First-principles data

- Li₂Eu₅O₈ (C2/m), europium-151 Mössbauer spectra: DFT (r2SCAN) ⟨δ⟩ relative to EuF₃ -1.1 mm/s